According to DFT-r2SCAN, Mg2ZnIn (I4/mmm) has an average volume per atom of 20.0 Å³ per atom.

According to r²SCAN+rVV10, C22H34O4 (No. 2) has an average volume per atom of 7.6 Å³ per atom.